Simulation summary

Compound & Symmetry & System & Method & Remark & top zone-centre optical mode [cm⁻¹] \\
\hline
tetragonal MgFePt$_2$ & P4/mmm, No. 123 & (001) plane strained biaxially by +0.5% & EAM (force field) & doubtful: it relaxed to a cell whose proportions differ from the given one's by over 8%; without LO-TO splitting & 261 \\